First-principles data

EAM (force field) predicts that AlAu8 [I4/mmm] has a unit cell volume (18 atoms) of 306.0 Å³ and a volume per atom of 17.00 Å³.